gallium(III) phosphide (space group P4₂/mnm, #136) (temperature: 300, bands: hse06, doping: 19) was studied in Boltzmann transport at a constant relaxation time (r2SCAN's bands fitted to HSE06's, without spin-orbit coupling), where its CRTA Seebeck coefficient α at nh = 10¹⁹ cm⁻³ and T = 300 K equals 308 uV/K, its transport effective mass at a hole density of 10¹⁹ cm⁻³ and 300 K equals 0.57 m_0, its hole Fermi-surface complexity factor (carrier density 10¹⁹ cm⁻³, T = 300 K) equals 2.6, its power factor S²σ at optimal hole doping at 300 K for a relaxation time of 10 fs equals 7.8 μW/(cm K²), its maximum p-type power factor along the best axis at 300 K (τ = 10 fs) equals 9.0 μW/(cm K²) and its ratio of the maximum p-type power factor along the best axis to the worst-axis power factor at the same carrier concentration and 300 K equals 1.6.